Calculated properties

- rutile SnO2 (P42/mnm), Ga on Sn's site next to Zn on Sn's site: HSE06 binding energy E$_{b}$ for $\mathrm{Ga_{Sn}}$′ + $\mathrm{Zn_{Sn}}$′ → ($\mathrm{Ga_{Sn}}$-$\mathrm{Zn_{Sn}}$)′′ (> 0 is attractive) 0.14 eV, binding energy E$_{b}$ for $\mathrm{Ga_{Sn}}$′ + $\mathrm{Zn_{Sn}}$′′ → ($\mathrm{Ga_{Sn}}$-$\mathrm{Zn_{Sn}}$)′′′ (> 0 is attractive) -0.72 eV
- Ag$_{2}$MgGeS$_{4}$ (I-4), antisite Ag on the Mg sublattice: DD-RSH-CAM (remark: further charges may be stable) (-/0) acceptor level above the valence band 0.82 eV, (-/0) acceptor level below the conduction band 2.26 eV
- Co$_{3}$Ni$_{4}$ (I4/mmm): r2SCAN Co RMS displacement per axis at 298 K 0.064 Å, Ni RMS displacement per axis at 298 K 0.062 Å
- non-crystalline Al$_{2}$O$_{3}$-P$_{2}$O$_{5}$ (molar ratio 74:26): r2SCAN with HSE06's shift (remark: a learned potential made the glass) calculated Tauc optical gap 6.325 eV, n(633 nm) 1.606
- SrCuRuGe$_{2}$ (I-4m2): PBEsol lowest zone-center optical phonon frequency (negative if imaginary) 115.9 cm-1, phonon resistivity ρ$_{ph}$ perpendicular to c at T = 300 K 32.88 uOhm cm, phonon contribution to the c-axis resistivity at 300 K 52.54 uOhm cm, electron-phonon coupling constant λ 0.461, electronic MFP λ$_{e}$ (T = 300 K) 3.937 nm
- LaAl$_{5}$ (P6/mmm): r2SCAN ρ 3.79 g cm⁻³, decomposition energy (negative if stable) 36 meV atom⁻¹, E$_{coh}$ 3.93 eV per atom, electronic DOS g(E$_{F}$) 0.49 per eV per atom
- Mo$_{2}$IrPt$_{5}$ (Amm2), (001) biaxial strain, ε = +1%: r2SCAN largest Mo–ligand distance in the first coordination shell 2.805 Å, out-of-plane strain ε$_{⊥}$ for the (001) orientation -0.856 %
- Ag$_{7}$BiF$_{12}$ (R-3): r2SCAN average volume per atom 15 Å^3/atom
- V$_{2}$PtC (R-3m): r2SCAN C11 446 GPa, C12 157 GPa, C13 153 GPa, C33 496 GPa, C44 108 GPa, C14 34.6 GPa
- Ba$_{8}$As$_{5}$Se (I-4), (1 1 0) surface, top layer Se, then Ba and, on the other side, top layer Ba, then As, 2 Ba, As, Ba and As: r2SCAN+rVV10 average surface energy of the two slab faces 0.74 J/m2, azimuthally averaged mean surface stress (tensile > 0) 0.0 N/m
- Ag2PdO2 (Immm): r2SCAN with spin–orbit coupling (remark: The undoped crystal's own electrons and holes change the coefficient by 10 μV/K or more up to 10¹⁸ per cm³ at 300 K, up to 10²⁰ at 600 K and up to 10²⁰ at 900 K, and the second set's often at heavier doping and lower temperature too. Those values, of which some even have their sign reversed, hang on the gap, and on giving electrons and holes the same relaxation time. r2SCAN usually makes a gap too narrow. HSE06 gives these bands a gap of 1.10 eV) undoped a-axis Seebeck coefficient at 300 K 215 μV K⁻¹, undoped a-axis Seebeck coefficient at 600 K 57 μV K⁻¹, undoped a-axis Seebeck coefficient at 900 K -12 μV K⁻¹, S$_{b}$ (undoped, 300 K) -168 μV K⁻¹, S$_{b}$ (undoped, 600 K) -94 μV K⁻¹, S$_{b}$ (undoped, 900 K) -63 μV K⁻¹
- cesium hexafluorozirconate (P-3m1): r2SCAN electron effective mass in the ab plane 13 m₀, electron effective mass along the c axis 7.1 m₀